Crystal	Space group	Functional	Result
BaAuSi	P-6m2	optPBE-vdW	volume of the conventional unit cell (3 atoms) 83.27 Å³
Ta3Al2Si2S12	P-62m	r2SCAN meta-GGA	volume of the conventional unit cell 776.3 Å³; number of formula units Z 2
Fr2Li2ZnHgSe4	C222	DFT (PBEsol)	volume of the conventional unit cell 538.1 Å³; number of atoms in the cell 20
Cr3HfGe2	P6_3/mmc	r2SCAN meta-GGA	volume of the conventional unit cell 184.8 Å³; number of atoms in the cell 12
VLiRb2Se4	Fddd	r²SCAN+rVV10	volume of the conventional unit cell 1927 Å³; number of atoms in the cell 64
NbIBr3	Immm	r²SCAN+rVV10	volume of the conventional unit cell 619.6 Å³; number of formula units Z 4
Ba2La2Ac2Rh11	P-3m1	DFT (PBE)	volume of the conventional unit cell 362.8 Å³; number of formula units Z 1
Zn3MgS4	P-43m	MACE-MPA-0 (machine-learned potential)	volume of the conventional unit cell 167.3 Å³; number of formula units Z 1
Cu3Ni	P4/mmm	PET-OMat-S (machine-learned potential)	volume of the conventional unit cell 45.88 Å³; number of formula units Z 1
SrSnF4	P4/nmm	DFT-LDA	volume of the conventional unit cell 176.9 Å³; number of formula units Z 2; volume per atom 14.74 Å³
KV2O5	Cmme	r²SCAN+U	volume of the conventional unit cell 529.6 Å³; number of atoms in the cell 32
La2O3 (lanthanum sesquioxide)	Pnma	r2SCAN meta-GGA	volume of the conventional unit cell (20 atoms) 315.8 Å³; volume per atom 15.79 Å³
SnSi3Ge4	P-43m	PET-MAD-S 1.6 (machine-learned potential)	volume of the conventional unit cell 184.7 Å³; number of formula units Z 1
Li2Ni3Ga	R-3m	PET-OMat-S (machine-learned potential)	volume of the conventional unit cell (hexagonal axes) 235.6 Å³; number of formula units Z 3
Ca3GeSe3S	Pmn21	r²SCAN+rVV10	volume of the conventional unit cell 389.9 Å³; number of atoms in the cell 16
GaZn2AgBa	Imm2	HSEsol+SOC	volume of the conventional unit cell (Z = 2) 222.2 Å³
Zn3CdSe2Te2	Cm	DFT (PBEsol)	volume of the conventional unit cell (16 atoms) 424.3 Å³
TiGa2In2N5	R3m	PET-OMat-S (machine-learned potential)	volume of the conventional unit cell (hexagonal axes, Z = 3) 408.0 Å³; volume per atom 13.60 Å³
V(AsO4)F	Cm	r²SCAN+U+rVV10	volume of the conventional unit cell 431.8 Å³; number of atoms in the cell 28
β-PbLi	Pm-3m	PET-MAD-S 1.6 (machine-learned potential)	volume of the conventional unit cell (Z = 1) 44.55 Å³
MnNa6Te4	P6_3mc	r2SCAN meta-GGA	volume of the conventional unit cell (22 atoms) 672.3 Å³
Zr4O5N2	I4cm	HSE06 hybrid DFT	volume of the conventional unit cell 1040 Å³; number of formula units Z 8
Ti2HfO6	C2	DFT (PBEsol)	volume of the conventional unit cell 225.5 Å³; number of formula units Z 2
C6H12N2Te4Sn	C2/c	r²SCAN+rVV10	volume of the conventional unit cell 1485 Å³; number of atoms in the cell 100; volume per atom 14.85 Å³
Rh8Ag7KS16	Cm	r2SCAN meta-GGA	volume of the conventional unit cell (64 atoms) 1244 Å³
L12 Au3Ag	Pm-3m	DFT (PBE)	volume of the conventional unit cell (Z = 1) 71.29 Å³
ZnGa2Se4 (zinc selenogallate)	P-42m	HSE06 hybrid DFT	volume of the conventional unit cell 169.9 Å³; number of atoms in the cell 7; volume per atom 24.26 Å³
AlN2O6F	C2/c	r²SCAN+rVV10	volume of the conventional unit cell (Z = 4) 496.0 Å³
GeSiO4	P-6m2	r2SCAN meta-GGA	volume of the conventional unit cell 224.4 Å³; number of formula units Z 2
SnPbCs2I5Br	Pmmm	SevenNet-l3i5 (machine-learned potential)	volume of the conventional unit cell (10 atoms) 495.5 Å³; volume per atom 49.55 Å³
SnO2 (tin(IV) oxide)	P6_222	r2SCAN meta-GGA	volume of the conventional unit cell 205.6 Å³; number of atoms in the cell 9; volume per atom 22.85 Å³
Sn2PtSrGe	I4mm	DFT (PBEsol)	volume of the conventional unit cell (10 atoms) 237.3 Å³